Computed values

orthorhombic CoFeTa4O12 (Cmmm), at 600 K by r²SCAN+U → intragrain lattice thermal conductivity along a for a grain size of 100 nm 2.9 W/m·K, κ_L ∥ b (within one 100 nm grain) 2.9 W/m·K, lattice contribution to the thermal conductivity along c within one grain of size 100 nm 2.5 W/m·K
monoclinic Na5CeO5 (C2/m) by r2SCAN → site-resolved magnetic moment (Ce) 0.07 μ_B
tetragonal Zn2GeO4 (I-42m) by r²SCAN+D3(BJ)-ATM (remark: doubtful: it includes the strain energy of another functional's geometry) → heat of formation -1.7 eV atom⁻¹
tetragonal ordered SrSe0.75S0.25 (P4/mmm), selenium self-interstitial (Se_i) by r²SCAN+rVV10 with HSE06 band edges → (+2/+1) level relative to the valence band maximum 0.03 eV, (+2/+1) level's depth below the conduction band minimum 3.07 eV, (+1/0) level relative to the valence band maximum 0.26 eV, donor ionization energy (+1/0) 2.85 eV
Zn2Ge2Bi3As (C2) by PET-OMAD-S (machine-learned potential) → heat of formation 0.1 eV atom⁻¹
cubic CuLi (Pm-3m) by GW (G0W0 from PBEsol) → calculated energy gap 0.0 eV
BaSrMnSe3 (Pnma) by r²SCAN+rVV10 → bulk modulus B 44 GPa
orthorhombic Sc3RuB7 (Cmcm) by r²SCAN with the coupling to phonons → r2SCAN Sommerfeld coefficient 10.92 mJ/(mol K²)
RbTlCdBr6 (P312) by r²SCAN+rVV10 shifted to the HSE06 gap → zero-frequency electronic refractive index 1.91, optical permittivity ε_opt 3.65, refractive index at 589 nm 2.01, long-wavelength birefringence 0.029, Δn(589 nm) 0.049, absorption threshold for vertical transitions at α = 1 μm⁻¹ 2.82 eV
monoclinic ZrO2, silicon incorporated on the zirconium sublattice next to aluminum incorporated on the zirconium sublattice (Si_Zr–Al_Zr) by HSE06 → pairing energy (Al_Zr^{0} + Si_Zr^{0} -> (Al_Zr-Si_Zr)^{0}, energy released on pairing) 1.00 eV, pairing energy (Al_Zr^{-1} + Si_Zr^{0} -> (Al_Zr-Si_Zr)^{-1}, energy released on pairing) 0.87 eV
rhombohedral CaPbTl2Se2Cl2 (R3m) by r²SCAN+rVV10 → directionally averaged hole effective mass (harmonic mean) 0.456 m₀
cubic PoO2 (Fm-3m), +2% biaxial strain in the (001) plane by SOGGA → lowest optical-branch frequency at the BZ center (negative for an imaginary mode) 92.04 cm-1